Calculated properties

Calculations on BaCe2EuO6 (Pmn21) with HSE06 hybrid DFT (remark: the magnetic order is undecided) yield a net magnetic moment of 7.0 μB per formula unit. With r2SCAN+rVV10, we obtain for LiPo (Fm-3m) a net magnetic moment of 0.00 μB per formula unit. With r2SCAN+rVV10, we obtain for wurtzite MgTe (P63mc) a net magnetic moment of 0.00 μB per formula unit. With DFT-LDA, we obtain for TaV2MoS6 (R3) a net magnetic moment of 0.00 μB per formula unit.